DFT results

Compound & Symmetry & Method & Result \\
\hline
Zn16SnSi7O40 & Cm & r2SCAN & conventional cell volume 1769 Å³; number of formula units Z 2; volume per atom 13.82 Å³ \\
monoclinic Sr$_{2}$Pd$_{2}$Pt & No. 15 & r2SCAN & conventional cell volume 460.6 Å³; number of atoms in the cell 20 \\
orthorhombic CuS$_{2}$ & No. 58 & r2SCAN & conventional cell volume (Z = 2) 98.22 Å³; volume per atom 16.37 Å³ \\
monoclinic Cs$_{4}$Na$_{2}$Tl$_{2}$Pb$_{7}$ & No. 5 & r2SCAN & conventional cell volume 1418 Å³; number of atoms in the cell 30; volume per atom 47.28 Å³ \\
LaTi2AlC & P4/mmm & HSE06 & conventional cell volume 93.65 Å³; number of formula units Z 1; volume per atom 18.73 Å³ \\
monoclinic MnVSi$_{2}$ & No. 4 & MACE-MPA-0 (machine-learned potential) & conventional cell volume 100.0 Å³; number of atoms in the cell 8; volume per atom 12.50 Å³ \\
cubic HfAgCuIn & No. 216 & PET-OMAD-S (machine-learned potential) & conventional cell volume 276.1 Å³; number of atoms in the cell 16 \\
2H-TaTe$_{2}$ & - & r2SCAN+rVV10 & conventional cell volume (6 atoms) 165.6 Å³; volume per atom 27.60 Å³ \\
hexagonal CaZn$_{3}$ & No. 194 & PBE & conventional cell volume 162.4 Å³; number of atoms in the cell 8 \\
orthorhombic ZrSnO$_{4}$ & No. 65 & PBE & conventional cell volume 157.2 Å³; number of formula units Z 2 \\
cubic Ta$_{3}$TiC$_{4}$ & No. 221 & PET-MAD-S 1.6 (machine-learned potential) & conventional cell volume (8 atoms) 87.06 Å³ \\
rhombohedral MgGeAs$_{2}$ & No. 166 & PBEsol & conventional cell volume (hexagonal axes) 237.0 Å³; number of formula units Z 3; volume per atom 19.75 Å³ \\
Cu2CoAl3 & P4/mmm & PBEsol & conventional cell volume 74.01 Å³; number of atoms in the cell 6; volume per atom 12.33 Å³ \\
trigonal Ca$_{4}$Cr$_{7}$Al$_{51}$ & No. 164 & r2SCAN & conventional cell volume 1029 Å³; number of atoms in the cell 62; volume per atom 16.60 Å³ \\
CuInSnO4 & Imma & LDA & conventional cell volume 348.4 Å³; number of atoms in the cell 28 \\
cubic BaTaO$_{3}$ & No. 221 & LDA & conventional cell volume (5 atoms) 66.23 Å³ \\
tetragonal PdPtSi & No. 119 & r2SCAN & conventional cell volume (Z = 2) 92.10 Å³ \\
trigonal ordered Ga$_{0.5}$Al$_{0.5}$P$_{0.5}$Sb$_{0.5}$ & No. 156 & PBE+D3(BJ) & conventional cell volume (4 atoms) 98.08 Å³; volume per atom 24.52 Å³ \\
orthorhombic CsYZnSe$_{3}$ & No. 63 & r2SCAN+rVV10 & conventional cell volume (Z = 4) 710.9 Å³; volume per atom 29.62 Å³ \\
MgHg2Zn2Se5 & I-4m2 & HSE06 & conventional cell volume 524.5 Å³; number of formula units Z 2 \\
cubic Li$_{2}$PdIn & No. 216 & PET-MAD-S 1.6 (machine-learned potential) & conventional cell volume 256.5 Å³; number of atoms in the cell 16; volume per atom 16.03 Å³ \\
Rh2P & Fm-3m & rSCAN & conventional cell volume 169.2 Å³; number of atoms in the cell 12; volume per atom 14.10 Å³ \\
orthorhombic ZnCu$_{2}$O$_{3}$ & No. 59 & LDA+U & conventional cell volume 111.3 Å³; number of formula units Z 2 \\
Ba2PdCu3Sb4 & P-4m2 & r2SCAN & conventional cell volume (Z = 1) 238.8 Å³; volume per atom 23.88 Å³ \\